Computed values

crystal, space group, case, functional, "κ_l,avg (300 K, phonon BTE, r2SCAN+U) [W/(m K)]", "lattice thermal conductivity along the least conductive direction at 300 K (BTE, r2SCAN+U) [W/(m K)]", ratio of maximum to minimum directional lattice thermal conductivity at 300 K from the Boltzmann transport equation with r2SCAN+U, "mean relative phonon linewidth at 300 K (BTE, r2SCAN+U) [%]", "proportion of κ_lat due to intermode phonon tunnelling at 300 K (Boltzmann transport, r²SCAN+U) [%]", average lattice thermal conductivity at 300 K for a grain size of 20 nm (r2SCAN+U) [W/(m K)]
KCoO₂, "R3̄m, #166", "temperature: 300, grain: 20", Boltzmann equation in r2SCAN+U, 32.80, 16.01, 2.57, 0.60, 0.00, 13.0